First-principles data

tetragonal WO3(001) grown on rhombohedral SrCN2(01-12) by r²SCAN+rVV10 -> work of separation W_sep 0.46 J m-2, minimum distance across the interface d_min 2.44 Å, potential step due to the interface dipole 1.55 eV
monoclinic Ba2CdBr6 [P21/c] by r²SCAN+rVV10 -> electron effective mass m* 0.57 m_e